Simulation summary

r2SCAN predicts that Ag1 Au1 In1 (I4mm) has a worst-axis ρ0λ of 11.1 ×10⁻¹⁶ Ω m².
r2SCAN predicts that Mn2PtAu6 (C2/m) has a Mn 3d partial density of states at the Fermi level per eV per Mn atom of 0.23, a Pt 5d partial density of states at the Fermi level per eV per Pt atom of 0.27 and an Au 5d partial density of states at the Fermi level per eV per Au atom of 0.073.
LAK gives Mg1 Ni4 Ti1 (F-43m) an E_f of -0.20 eV atom⁻¹.
r²SCAN+rVV10 gives a (010)-oriented surface of Al1 Au1 Se2 (Ibam) (outermost layer Se, subsurface AuAl, from the bulk band edges) a valence band maximum below the vacuum level of 4.98 eV.
r²SCAN+U gives Mn2 Nb1 O12 V3 (Pm) a Nv at 300 K of 3.8e+19 per cm³, an E(VB) − E(VB−1) in the spin channel of the valence-band maximum of 0.04 eV and an energy spacing ΔE between the α- and β-spin valence-band tops of 1.74 eV.
PET-OMat-S (machine-learned potential) predicts that B substituting for Si (site 3 of 6) in ordered Ge0.25Si0.75 (P3m1) (1 in 24) has a substitution energy of 0.72 eV.
PBE0 predicts that Zn on Sn's site next to interstitial H in rutile SnO2 (P42/mnm) has a pair binding energy (energy released on pairing) for Zn_{Sn}[-] + H_{i}[+] -> (Zn_{Sn}–H_{i})[0] of 1.12 eV and a pair binding energy (energy released on pairing) for Zn_{Sn}[2-] + H_{i}[+] -> (Zn_{Sn}–H_{i})[-] of 1.37 eV.
r²SCAN+rVV10 predicts that F2 O1 Sn1 (Pca2_1) has an energy above the ground-state hull of 90 meV per atom, an E_coh of 4.34 eV atom⁻¹, a mass per unit volume of 5.73 g cm⁻³ and a formation energy with SOC of -2.307 eV atom⁻¹. When F2 O1 Sn1 (cubic) is measured, the density is 4.77 g/cm³.
r2SCAN gives Tl2YNpO6 (Fm-3m) a DOS effective mass md* of the conduction band of 25 m_0, a NC (300 K) of 3.2e+21 per cm³, an energy separation to the next conduction band of 0.79 eV, a mh of 0.60 m_0, a DOS effective mass m*_DOS (holes) of 1.6 m_0 and a Nv at 300 K of 5.1e+19 per cm³.
MACE-MPA-0 (machine-learned potential) predicts that Cd1 Hg1 Te5 Zn3 (R3m) has an elastic constant C44 of 14.03 GPa, a ν (Hill average) of 0.323, an isotropic aggregate VP of 3.244 km/s, a transverse sound velocity vt of the polycrystalline aggregate of 1.661 km/s and a θD from elastic constants of 173.5 K.
r2SCAN predicts that Al2 Mg1 (P6_3/mmc) has a width of the hyperbolic region of 0.00 eV and an average interband contribution to Im(ε) in the 800–2500 nm range of 107.
r2SCAN gives beta-Li3TaO4 a main Raman peak position of 809 cm-1, a percent area of the most intense Raman band of 37, a Raman efficiency of the strongest peak of 160 ×10⁻⁹ per cm per sr, a Raman scattering efficiency dS/dΩ summed over all modes of 430 ×10⁻⁹ per cm per sr and an average high-frequency dielectric constant ε∞ of 3.57.
PBEsol gives Ag4 Ca1 Zn2 (I4/mmm) (remark: without LO-TO splitting) a maximum zone-center phonon frequency (no LO-TO splitting) of 198 cm-1.
PBEsol+DMFT at 600 K with a fixed double counting gives Mn5Ga3 (Cmmm) a proportion of states on the magnetic ions at the poorer edge of the DMFT band gap, defined as 0 if the gap is absent or set by a broad band of 0.00 % and a mean persistent Mn moment (DMFT) of 3.06 μ_B.
r²SCAN+rVV10 with HSE06 band edges gives the α-Li2O(111)/tetragonal Bi2O2Se(112) interface a ΔEv (film relative to the substrate) of -0.87 eV.
r2SCAN predicts that a (110)-oriented surface of B2 O4 Zn1 (C2/c) (outermost layer O, subsurface B) has a computed surface electronic gap of 4.92 eV.
r2SCAN predicts that Cu2 In2 Pd1 Pt1 Zr2 (P-4m2) (remark: metallic, and in good metals electrons carry most of the heat) has an electronic thermal conductivity from the Wiedemann–Franz law at 300 K of 16 W/(m K), a bulk modulus divided by modulus of rigidity of 3.61, a compressional wave velocity of 4.46 km/s, a sound velocity vT (shear mode) of 2.01 km/s, an average acoustic velocity of 2.26 km/s, a TD of 261 K and a minimum lattice thermal conductivity κ_min of 0.71 W/(m K).
r²SCAN with HSE06 band edges gives a missing Si atom in As4 Ga2 Mg1 Si1 (I-42m) (in the growth that favours it most) (remark: further charges may be stable) a formation energy at the VBM for charge state -4 of 8.19 eV.
r2SCAN predicts that Ir2 Ni1 Y4 (R-3m) has a density of states at the Fermi level with spin-orbit coupling of 0.51 per eV per atom and a cohesion energy calculated with SO coupling of 5.51 eV atom⁻¹.
TM gives a (010)-oriented surface of Ga1 Mg1 (Cmcm) (9.8 Å film) (remark: doubtful: it includes the strain energy of another functional's geometry) a surface energy σ of 0.89 J/m^2.
r2SCAN predicts that Al2 Mg1 Rh4 Sc1 (P4/mmm) has a mean Bader effective charge QB of Sc of 1.58 e, a mean Bader effective charge QB of Mg of 1.60 e, a mean Bader effective charge QB of Rh of -1.68 e and a mean Bader effective charge QB of Al of 1.77 e.
r2SCAN predicts that Ge1 Mn3 (Pmmn) has a log-log slope of magnetic moment versus volume of 1.18.
r2SCAN predicts that P2 Pd1 (Pa-3) has an energy above the ground-state hull of 59 meV per atom, an E_coh of 4.06 eV atom⁻¹ and a mass per unit volume of 5.91 g cm⁻³. When P2 Pd1 (C2/c) is measured, the density is 5.638 g/cm³ (x-ray).
r2SCAN gives Se3 Ti2 (C2/c) a total magnetic moment per atom of 0.00 μ_B/atom.